{"compound": "Li3LaSb2", "space_group": "P-3m1", "system": "121Sb Mössbauer effect", "method": "DFT-r2SCAN", "chemical isomer shift of antimony with respect to InSb [mm/s]": 1.50, "eQV_zz(Sb) [mm/s]": -0.57, "EFG tensor eigenvalue V_zz for Sb [×10²¹ V/m²]": 1.30, "antimony electric field gradient (EFG) asymmetry parameter": 0.00}
{"compound": "molybdenum sulfide selenide", "space_group": "P-3m1", "method": "r2SCAN+SOC", "remark": "The undoped crystal's own electrons and holes change the coefficient by 10 μV/K or more up to 10¹⁹ per cm³ at 900 K, and the second set's often at heavier doping and lower temperature too. Those values hang on the gap, and on giving electrons and holes the same relaxation time. r2SCAN usually makes a gap too narrow. HSE06 gives these bands a gap of 1.26 eV", "S_undoped(600 K) [μV/K]": -203, "S_undoped(900 K) [μV/K]": -127}
{"compound": "Mg4TaPt5", "space_group": "P4/mmm", "method": "DFT-r2SCAN", "tantalum electric field gradient (EFG) asymmetry parameter": 0.00}
{"compound": "CuCrTiS4", "space_group": "Cm", "method": "DFT-r2SCAN", "T_N [K]": 24, "molecular-field ordering temperature [K]": 43, "Curie–Weiss temperature [K]": 11, "energy span of the magnon dispersion [meV]": 16, "spin-wave velocity along the fastest direction [km/s]": 2.2, "lowest spin-wave speed c_min [km/s]": 1.4, "expt.": "CuCrTiS4 (spinel, Fd-3m): Curie-Weiss temperature = 4 K"}
{"compound": "In(101) [I4/mmm]/V3B2(201) [P4/mbm] stack", "method": "r2SCAN+rVV10", "ideal work of separation [J m-2]": 2.34, "shortest interatomic distance across the interface [Å]": 2.47, "ΔΦ (film relative to the substrate) [eV]": -0.632}
{"compound": "barium zirconium borate", "space_group": "R-3c", "method": "DFT-r2SCAN", "one-dimensional rms displacement of Ba atoms at 298 K [Å]": 0.101, "one-dimensional rms displacement of Zr atoms at 298 K [Å]": 0.076, "one-dimensional rms displacement of B atoms at 298 K [Å]": 0.086, "one-dimensional rms displacement of O atoms at 298 K [Å]": 0.113}
{"compound": "Yb6NbO12", "space_group": "R-3", "system": "keeping the Y6NbO12 lattice", "method": "DFT-PBEsol", "wavenumber of the lowest-lying optical phonon at the Brillouin zone centre (negative if imaginary) [cm⁻¹]": 83.81}
{"compound": "HfMn5", "space_group": "F-43m", "method": "DFT-r2SCAN", "density of states at the Fermi level with spin-orbit coupling [per eV per atom]": 0.67, "cohesive energy with SOC [eV atom⁻¹]": 3.71}
{"compound": "ZB gallium arsenide", "system": "beryllium replacing gallium complexed with tin replacing gallium", "method": "DFT-HSE06", "remark": "shallow levels aren't counted", "equilibrium charge state over the whole gap [e]": 0}
{"compound": "TaWAs2", "space_group": "Imm2", "method": "DFT-r2SCAN", "near-Fermi-level density of states (DOS, window half-width ≈ 0.2 eV) [states/eV per atom]": 0.415, "Voigt–Reuss–Hill shear modulus [GPa]": 120.2, "isotropic Young's modulus in the Voigt–Reuss–Hill (VRH) scheme [GPa]": 300.0, "polycrystalline Poisson's ratio ν (Hill average)": 0.248, "isotropic aggregate V_P [km/s]": 5.301, "v_t (polycrystal) [km/s]": 3.068}
{"compound": "Ca2Y2Pd3", "space_group": "R-3m", "method": "DFT-r2SCAN", "optical absorption per unit volume of a small spherical particle in water between 400 and 700 nm [μm²/μm³]": 36, "optical absorption per unit volume of a small spherical particle in water between 700 and 1350 nm [μm²/μm³]": 6.5}
{"compound": "Cs2TeI4Br2", "space_group": "I4/mmm", "method": "r2SCAN+rVV10", "calculated E_g (direct) [eV]": 1.94, "calculated E_g^SOC [eV]": 1.40}
{"compound": "Sr6IrO", "space_group": "P-31m", "system": "-0.8% uniaxial strain along [0001]", "method": "PET-OMAD-S (machine-learned potential)", "energy difference ΔE with respect to the unstrained lattice [meV per atom]": 0.397, "σ (uniaxial, tension positive) [GPa]": -0.419}
{"compound": "ordered Zn0.5Cd0.5SnPAs", "space_group": "C2", "system": "ε_[001] = +1%, uniaxial", "method": "optB88-vdW", "calculated band gap [eV]": 0.00}
{"compound": "C10H10Br2Cl4N2O2U", "space_group": "C2/m", "method": "r2SCAN+rVV10 shifted to the HSE06 gap", "real part of the refractive index at 589 nm with the electric field 41° off the a axis": 1.63, "refractive index along the b axis at 589 nm": 1.80, "n (λ = 589 nm, E at 29° to c)": 1.94}
{"compound": "RuGe2", "space_group": "C2/m", "system": "at 20 GPa", "method": "HSE03", "remark": "without LO-TO splitting", "top zone-centre optical mode [cm⁻¹]": 400}